Simulation summary

Q: What does r²SCAN give for Li4RuH6 (space group R-3c) (at 300 K)?
A: The heat-carrier mean free path (median) is 12 nm, the median speed of heat-carrying phonons is 3.3 km/s and the median τ of heat-carrying phonons is 3.8 ps.